{"compound": "cubic GaCoFe2", "space_group": "#216", "method": "r²SCAN", "bulk modulus K [GPa]": 172}
{"compound": "monoclinic RuRb4O4", "space_group": "#12", "method": "r²SCAN", "a-axis length [Å]": 9.678, "b [Å]": 6.490, "length of lattice vector c [Å]": 6.359, "calculated density [g/cm³]": 4.394, "average distance from each atom to its closest neighbor [Å]": 2.300, "cell angle beta (conventional cell) [°]": 106.4}